Compound, Space group, Theory, "Phonon-limited resistivity at 300 K along the best direction in r2SCAN, with any correction for spin-orbit coupling [μΩ cm]"
AsNb5Si2, No. 140, r2SCAN meta-GGA, 23.63